formula; space group; method; remark; conduction-band effective mass [m_0]
RbTl2CuO2; Pnnm, #58; r²SCAN+rVV10; -; 0.43
SrPbCr2O8; I-4m2, #119; DFT (PBEsol); doubtful; 1.86
CdPbTeO6; P312, #149; r²SCAN+rVV10; -; 0.22
CdGa2Se2S2; C2, #5; r²SCAN+rVV10; -; 0.21
CsRbH2Cl4; I422; r²SCAN+rVV10; -; 0.45
NaSrB5O9; P21/c, #14; DFT (r2SCAN); -; 0.64
Ba2LaTaSe6; R-3; vdW-DF2; -; 0.50
UP2O6F2; P-3m1, #164; r²SCAN+rVV10; -; 8.80
Ag6Mo2O7ClF3; P3m1, #156; DFT (r2SCAN); -; 0.87
durangite (NaAl(AsO4)F); -; DFT (r2SCAN); -; 0.49
Be3Hg2SSe4; R3m, #160; HISS; -; 0.19
CsYS2; R-3m, #166; DFT (r2SCAN); -; 0.48